Task: estimate the SevenNet-0+D3(BJ) (machine-learned potential) result for CdMgTe2 [P1] (Cm site ordering, fraction of unlike pairs = 58%).
Answer: total energy with respect to the Pmc21-ordered phase -0.238 meV per atom